Simulation summary

r2SCAN predicts that Na2ZnGe2S6 (Cc) has an average longitudinal optical (LO) phonon energy of 29 meV.
r2SCAN gives barium zirconium oxide (R-3c) an average longitudinal optical (LO) phonon energy of 69 meV.
r2SCAN predicts that GeMgN4Sr3 (Pnna) has an average longitudinal optical (LO) phonon energy of 50 meV.
r2SCAN+rVV10 and r2SCAN gives Ba2HfSe4 (I4/mmm) an average longitudinal optical (LO) phonon energy of 21 meV.
r2SCAN+rVV10 and r2SCAN predicts that AgInSTe (I212121) has an average longitudinal optical (LO) phonon energy of 27 meV.
r2SCAN predicts that As4Be2GeSi (I-4) has an average longitudinal optical (LO) phonon energy of 43 meV.
r2SCAN gives baddeleyite-type tantalum oxide nitride an average longitudinal optical (LO) phonon energy of 86 meV.
r2SCAN gives arsenopyrite-type RuSSb an average longitudinal optical (LO) phonon energy of 33 meV.